Formula & Symmetry & Theory & Result \\
\hline
D019 Al3Ti & - & hybrid DFT (HSE06) & cell volume V 125.2 Å³; number of formula units Z 2 \\
α-ThSi2-type LaSi2 & - & vdW-DF2 & cell volume V 284.8 Å³; number of atoms in the cell 12 \\
Co2Sb3 & R-3c & PET-OMat-S (machine-learned potential) & cell volume V (hexagonal axes) 584.7 Å³; number of formula units Z 6 \\
IrTaGe & P-43m & DFT (r2SCAN) & cell volume V (Z = 4) 224.9 Å³ \\